Formula, Symmetry, Theory, Result
Rb2K2BeP2, R-3m, PET-OMAD-S (machine-learned potential), "volume of the conventional unit cell (hexagonal axes, 21 atoms) 698.8 Å³"
CaIn2CdCl6, R3, DFT (PBEsol), volume of the conventional unit cell (hexagonal axes) 836.7 Å³; number of formula units Z 3
monoclinic Li3AuB4C4, "P2/m, monoclinic", PET-MAD-S 1.6 (machine-learned potential), volume of the conventional unit cell (Z = 1) 105.0 Å³; volume per atom 8.747 Å³
rhombohedral La2CI2, "R-3m, rhombohedral", rev-vdW-DF2, volume of the conventional unit cell (hexagonal axes) 467.1 Å³; number of formula units Z 3
triclinic Ba5HTe2F7, "P1, triclinic", r²SCAN+rVV10, volume of the conventional unit cell 343.6 Å³; number of formula units Z 1
orthorhombic CsK2BSe3, "Pmmn, orthorhombic", r²SCAN+rVV10, volume of the conventional unit cell (14 atoms) 485.7 Å³; volume per atom 34.69 Å³
Cr3Sn, Pm-3n, SevenNet-0 (machine-learned potential), volume of the conventional unit cell (8 atoms) 106.3 Å³; volume per atom 13.29 Å³
rhombohedral Pb5Se4Te, "R3m, rhombohedral", PET-OMat-S (machine-learned potential), volume of the conventional unit cell (hexagonal axes) 1048 Å³; number of atoms in the cell 30
rhombohedral CdZn4O2Te3, "R3m, rhombohedral", HSE06 hybrid DFT, volume of the conventional unit cell (hexagonal axes) 679.5 Å³; number of formula units Z 3; volume per atom 22.65 Å³
SnGe3Si6, Imm2, MACE-MPA-0 (machine-learned potential), volume of the conventional unit cell 449.3 Å³; number of atoms in the cell 20; volume per atom 22.47 Å³
Li2CaNiH8, P-3m1, r2SCAN meta-GGA, volume of the conventional unit cell (12 atoms) 101.2 Å³
trigonal Ge3C, "P3m1, trigonal", DFT (PBEsol), volume of the conventional unit cell 68.25 Å³; number of atoms in the cell 4